Measurements on Au3Tm3Sb4 (Au3Y3Sb4 type, I-43d, 40 atoms per cell) yield a cell volume of 927.4 Å³.